Calculated properties

Q: What does GGA-PBEsol give for NaUN₄ (R3̄m) (remark: doubtful)?
A: The formation energy is 0.38 eV atom⁻¹.

Q: What does r²SCAN give for La₇Os₄C₉ (C2/m)?
A: The formation energy is -0.40 eV atom⁻¹.

Q: What does GGA-PBEsol give for Zr3TaCN3 (Amm2)?
A: The formation energy is -1.53 eV atom⁻¹.

Task: estimate the r²SCAN result for CaAg₃Al₃ (P2₁/m).
Answer: formation energy -0.18 eV atom⁻¹

Task: estimate the GGA-PBEsol result for Ba₃La₆CoIr₂ (P3̄1m).
Answer: formation energy -0.27 eV atom⁻¹

Q: What does r²SCAN+rVV10 give for EuDyCuS₃ (Pnma)?
A: The formation energy is -1.97 eV atom⁻¹.

Task: estimate the HSE result for Zr₃MoRu₂ (P4/mmm).
Answer: formation energy -0.54 eV atom⁻¹

Task: estimate the PET-MAD-S 1.6 (machine-learned potential) result for Y2GaGe (Amm2).
Answer: formation energy -0.92 eV atom⁻¹

Q: What does HSE give for Pb₃MoO₆ (Cmc2₁)?
A: The formation energy is -1.47 eV atom⁻¹.

Task: estimate the r²SCAN result for L21 YPd₂In.
Answer: formation energy -0.87 eV atom⁻¹

Task: estimate the MACE-MPA-0 (machine-learned potential) result for LaNiSb₂ (P4/nmm).
Answer: formation energy -0.78 eV atom⁻¹

Q: What does r²SCAN+U give for a random solid solution of Gd₀.₇₅Y₀.₂₅TiO₃ (Pnma)?
A: The formation energy is -3.56 eV atom⁻¹.

Q: What does r²SCAN+U give for Ba₂V₃O₈(OH) (P2₁/m)?
A: The formation energy is -2.73 eV atom⁻¹.

Q: What does r²SCAN+U give for K₂CoWO₂(PO₄)₂ (P4₁2₁2)?
A: The formation energy is -2.36 eV atom⁻¹.

Task: estimate the r²SCAN result for LaCu₃Al₂ (Cmmm).
Answer: formation energy -0.40 eV atom⁻¹

Task: estimate the r²SCAN+rVV10 result for Tl₂TeCl₆ (Fm3̄m).
Answer: formation energy -1.03 eV atom⁻¹

Task: estimate the r²SCAN+rVV10 result for K₂AlP₂S₇ (C2/m).
Answer: formation energy -0.94 eV atom⁻¹

Task: estimate the r²SCAN result for Sr₂Rh₃Pt (R3̄m).
Answer: formation energy -0.48 eV atom⁻¹

Q: What does r²SCAN+rVV10 give for Zn₂GaAl (R3̄m)?
A: The formation energy is 0.06 eV atom⁻¹.

Task: estimate the r²SCAN result for NaGaTe2 (I-42d).
Answer: formation energy -0.72 eV atom⁻¹

Task: estimate the GGA-PBEsol result for Cu₄Hg₂SiGeS₈ (Pm).
Answer: formation energy -0.39 eV atom⁻¹

Q: What does GGA-PBE give for ZrIr (Pm-3m)?
A: The formation energy is -0.79 eV atom⁻¹.

Task: estimate the r²SCAN+rVV10 result for Tl₂InNpS₄ (P2/m).
Answer: formation energy -1.05 eV atom⁻¹

Task: estimate the DFT-LDA result for MgGaAlSeS₂Te (P1) (remark: doubtful: it includes the strain energy of another functional's geometry).
Answer: formation energy -0.88 eV atom⁻¹

Task: estimate the r²SCAN+rVV10 result for SrAuSbTe3 (P21/m).
Answer: formation energy -0.67 eV atom⁻¹

Task: estimate the r²SCAN result for CsRb₂Np₃O₁₂ (R3̄m).
Answer: formation energy -2.59 eV atom⁻¹

Task: estimate the r²SCAN result for Ba₃PtAl₁₀O₂₀ (C2/m).
Answer: formation energy -3.10 eV atom⁻¹

Task: estimate the GGA-PBEsol result for CoPSe (Pca2₁).
Answer: formation energy -0.57 eV atom⁻¹

Q: What does r²SCAN+rVV10 give for C₁₃H₁₀FNO (P2₁)?
A: The formation energy is -0.17 eV atom⁻¹.

Task: estimate the r²SCAN result for YPdGa4 (Cmcm).
Answer: formation energy -0.61 eV atom⁻¹

Q: What does r²SCAN+rVV10 give for TlHg₂PuBr₈ (P1̄)?
A: The formation energy is -1.02 eV atom⁻¹.

Task: estimate the r²SCAN+U result for LaPu₂O₆ (Cm).
Answer: formation energy -3.49 eV atom⁻¹